Calculated properties

formula	symmetry	case	method	remark	result
cadmium diphosphide (100) covered by Ta4AlC3(0001)	-	-	r²SCAN+rVV10 with HSE06 band edges	this method failed a lab check: a barrier's change between two metals on one substrate	Schottky barrier to the conduction band 0.84 eV; Schottky barrier to the valence band 1.28 eV
L21 MnCo2Ge	-	(001) in-plane biaxial strain of +1.6%	PBEsol	-	reflectance at 589 nm 58.62 %; index of refraction at 193 nm 2.091; extinction coefficient κ (λ = 193 nm) 1.817
SrTi4N6	Cmcm	-	r2SCAN	-	ΔE(VB1–VB2) 0.00 eV
SnAs	-	(10-10) slab, ≈10-Å-thick layer	HSE06	doubtful	DOS within ~0.2 eV of E_F 0.344 states/eV per atom
amorphous Sn61Zn20Hf19 oxide	-	-	r²SCAN+rVV10	a learned potential made the glass	clamped-ion relative permittivity 4.27; static relative permittivity 16.5
monoclinic V2W5	C2/m	-	MACE-MPA-0 (machine-learned potential)	without LO-TO splitting	maximum zone-center phonon frequency (no LO-TO splitting) 279 cm^-1
triclinic AgPbAsO4	P-1	-	r²SCAN with spin–orbit coupling	-	valence-band spin splitting 0.00 meV; linear-in-k valence-band spin-splitting parameter 0.00 eV Å; spin splitting of the conduction band 0.00 meV; spin-splitting strength α in the conduction band 0.00 eV Å
cadmium bromide (0001) [4H polytype] on an indium phosphide (111)B substrate	-	-	r²SCAN+rVV10	-	ideal work of separation (W_sep) 0.243 J/m²; minimum atom–atom distance between film and substrate 3.29 Å; interface dipole -0.364 eV
Rb2PaI4Br2	C2/m	-	r²SCAN+rVV10	-	maximum spin moment within an atomic sphere 0.98 μB
tetragonal Ti4WMn5	P4/mmm	-	PET-OMat-S (machine-learned potential)	-	bulk modulus K 179 GPa
monoclinic Mg2Si2As3P	C2	temperature: 600 K	r2SCAN	-	lattice thermal conductivity along the a axis within a single 100 nm grain 3.9 W/(m K); κ_L along b in a single 100 nm grain 4.1 W/(m K); single-grain lattice thermal conductivity κ_l (c axis, 100 nm grain) 3.9 W/(m K)
hexagonal DyZnAl	P-62m	-	PBEsol	-	magnetic moment 1.61 μB/atom